Calculated properties

C₈H₁₀ [P2₁/c, No. 14], at 3 GPa / r2SCAN+D3(BJ) / electron effective mass m* 1.70 m₀
NdTaO₄ (neodymium tantalate) [P2/c, No. 13] / r2SCAN / electron effective mass m* 1.50 m₀
C4H4N6Te5 [P21/c] / r2SCAN+D4 / electron effective mass m* 2.86 m₀
NaAgTe [F-43m, No. 216] / PBEsol / electron effective mass m* 0.06 m₀
CrGeWO₆ [P4₂nm, No. 102] / r2SCAN+U / electron effective mass m* 3.90 m₀
FrCm(SeO₄)₂ [P-3, No. 147] / r2SCAN / electron effective mass m* 0.63 m₀
MnPaPu₂O₈ [P-1, No. 2] / r2SCAN / electron effective mass m* 12.00 m₀
BiNiTaO₆ [P4₂nm, No. 102] / r2SCAN+U / electron effective mass m* 1.40 m₀
Na₂AgCrBr₆ [R3, No. 146] / r2SCAN+U+rVV10 / electron effective mass m* 1.50 m₀
GaB₂NP₂ [P3m1, No. 156] / AM05 / electron effective mass m* 0.24 m₀
MgCdZnSe₃ [P6₃mc, No. 186], at 6 GPa / TASK / electron effective mass m* 0.19 m₀
Li4VN3 [Ibca] / r2SCAN / electron effective mass m* 1.60 m₀